DFT results

monoclinic PdSBr (C2/m, #12) | HSE12 | computed minimum direct band gap: 2.121 eV
monoclinic monofluorosilane (P2$_1$/c, #14), strained +1.5% in shear between [001] and [010] | r2SCAN+D3(BJ) (remark: doubtful: the differences between the cells may be largely numerical noise or rounding) | computed minimum direct band gap: 6.631 eV
rhombohedral sodium lanthanum zirconium oxide (NaLaZr$_2$O$_6$) (R3, #146), -1.5% uniaxial deformation along [1$\bar{1}$00] | HSE06 hybrid DFT | computed minimum direct band gap: 5.658 eV | strain energy per atom: 2.094 meV/atom | uniaxial stress (tension positive): -3.160 GPa
ilmenite-type CuVO$_3$ (R$\bar{3}$, #148), +4.5% strain along the [0001] axis, no transverse cell relaxation | BLYP | computed minimum direct band gap: 0.844 eV
In2Ga2S5Se (C2), -4.5% uniaxial strain along [100] | SCAN0 | computed minimum direct band gap: 2.080 eV
trigonal calcium silver sulfide (CaAg$_2$S$_2$) (P$\bar{3}$m1, #164), (11$\bar{2}$0)-oriented surface, 6.2 Å slab | r2SCAN meta-GGA | computed minimum direct band gap: 1.470 eV
tetragonal rubidium indium iodide (RbIn$_4$I$_5$) (I4/m, #87) | r2SCAN+rVV10 | computed minimum direct band gap: 1.802 eV